Computed values

Rb3Se6SmY2 (space group C2/m) | r2SCAN+rVV10 | effective hole mass parallel to a: 0.54 m0 | effective hole mass parallel to b: 0.55 m0 | hole effective mass m_h* normal to the (001) plane: 3.4 m0
monoclinic LaTaO4(100) with a cubic GaP(110) overlayer | r2SCAN+rVV10 | work of separation (WoS): 0.997 J m-2 | shortest film–substrate distance: 1.98 Å | interfacial dipole energy: 1.93 eV
BaMo0.25W0.75O4 (space group I41/a), random alloy | DFT-r2SCAN | mixing energy: 0.1 meV atom⁻¹ | mixing enthalpy interaction parameter: 0.002 eV per shared site | ρ: 5.98 g/cm3 | deviation from Vegard's law, (V − V_Vegard)/V_Vegard: 0.0 %
Au2MnPd (space group P4/mmm) | DFT-r2SCAN | (ρλ)_max (worst transport axis): 13.2 ×10⁻¹⁶ Ω m² | transport spin polarization P_t: 47 %
Cr2SiV (space group Ama2) | DFT-r2SCAN | mean V Bader volume: 9.8 Å³ | mean Cr Bader volume: 11.1 Å³ | mean Si Bader volume: 15.1 Å³
Ba4MgSi2N6 (space group Fddd) | r2SCAN shifted to the HSE06 gap | n(0): 2.28 | ion-clamped dielectric constant: 5.19 | refractive index n (λ = 589 nm): 2.41 | zero-frequency electronic birefringence Δn(0): 0.049 | optical anisotropy Δn (589 nm): 0.089 | E_onset (direct absorption, α = 1/μm): 2.75 eV
6H-SeZn | DFT-r2SCAN | n-type DOS effective mass: 0.13 m0 | effective DOS N_c (T = 300 K): 1.2e+18 per cm³ | energy separation to the next conduction band: 0.90 eV | effective mass of holes: 0.99 m0 | hole DOS effective mass: 1.6 m0 | valence-band effective DOS at 300 K: 5.2e+19 per cm³; vs expt.: SeZn (zincblende, F-43m): hole mass = 0.6 m_e (300 K)
NpO6Tl3 (space group Fm-3m) | DFT-r2SCAN | energy separation between the two highest valence bands: 0.63 eV
BaMnS3Sr (space group Pnma) | r2SCAN+rVV10 | average partial charge on barium by Bader partitioning: 1.45 e | average partial charge on strontium by Bader partitioning: 1.54 e | average partial charge on manganese by Bader partitioning: 1.13 e | average partial charge on sulfur by Bader partitioning: -1.37 e
Cl14Ni2W3 (space group P-1) | r2SCAN+U+rVV10 | maximum local magnetic moment: 1.82 μB | magnetization: 0.05 T | energy of the lowest non-ferromagnetic order relative to the ferromagnetic state: -118.4 meV per magnetic atom
HfW2O8 (space group P-3m1) | DFT-HSE06 | mean intralayer hole effective mass with the HSE06 hybrid functional: 4.28 m0
fluorite CaF2(111) with a hexagonal PtSn(10-10) overlayer | r2SCAN+rVV10 | shortest film–substrate distance: 2.46 Å | interfacial dipole energy: 0.78 eV
Mn5Pt3 (space group P4/mmm) | DFT-PBEsol (remark: doubtful) | total magnetic moment per atom: 1.31 μB/atom
CuNiS2 (space group Cmc2_1) | DFT-r2SCAN | elastic tensor component C11: 157 GPa | elastic tensor component C12: 49.9 GPa | elastic tensor component C13: 41.9 GPa | elastic tensor component C22: 158 GPa | elastic tensor component C23: 83.2 GPa | elastic tensor component C33: 136 GPa
Sr3Ta2TiO9 (space group P-3m1) | revTPSS | atomic volume: 12.9 Å³/atom
PdZn3 (space group I4/mmm) | DFT-r2SCAN | elastic tensor component C11: 164 GPa | elastic tensor component C12: 144 GPa | elastic tensor component C13: 96.6 GPa | elastic tensor component C33: 187 GPa | elastic tensor component C44: 69.1 GPa | elastic tensor component C66: 96.3 GPa
SbBO3 (space group P21/c) | DFT-r2SCAN | area-weighted mean surface energy from the Wulff construction: 0.22 J m-2
AsCuLi2 (space group P6_3/mmc) | DFT-r2SCAN | As quadrupolar asymmetry parameter η_Q: 0.00 | unsigned quadrupole coupling constant (QCC) of As: 11.1 MHz | highest nuclear quadrupole resonance frequency of arsenic: 5.53 MHz
CuInSe4Sn (space group Imma), 119Sn Mössbauer spectroscopy | r2SCAN+rVV10 | δ(Sn) relative to CaSnO3 or SnO2: 1.57 mm/s | electric quadrupole splitting at the tin nucleus: 0.26 mm/s | electric field gradient V_zz at Sn: -3.08 ×10²¹ V/m² | Sn quadrupolar asymmetry parameter η_Q: 0.32
BaCo3O6 (space group C2/m) | r2SCAN+U | max. atomic-sphere spin moment m_s: 1.04 μB
Fe2N (space group P-1) | DFT-r2SCAN | total magnetic moment per atom: 1.05 μB/atom; vs expt.: Fe2N (ζ, Pbcn): saturation moment per atom = 0.033 μB (0 K)
BeTe4Zn3 (space group R3m) | r2SCAN+rVV10 | ρ: 5.56 g/cm3 | E_compound − E_competing phases: 20 meV atom⁻¹ | cohesive energy: 2.86 eV per atom
S2TeZn3 (space group Cc), Te_Zn center, Wyck. 4a, frac. coords. 0.04 0.4 0.03 | DD-RSH-CAM | transition level ε(+/2+) measured from the VBM: 0.72 eV | transition level ε(+/2+) measured down from the CBM: 2.37 eV | transition level ε(0/+) measured from the VBM: 1.27 eV | transition level ε(0/+) measured down from the CBM: 1.82 eV | transition level ε(-/0) measured from the VBM: 2.03 eV | transition level ε(-/0) measured down from the CBM: 1.06 eV
BaV2SbO8 (space group P-3) | r2SCAN+U | atomic volume: 15.4 Å³/atom